Computed values

Task: estimate the DFT (PBEsol) result for Cu2MnMgN (P4/mmm).
Answer: volume of the conventional unit cell 59.70 Å³ and number of formula units Z 1

Q: What does PET-OMat-S (machine-learned potential) give for ZnHgSTe (R3m)?
A: The cell volume (hexagonal axes) is 338.1 Å³ and the number of formula units Z is 3.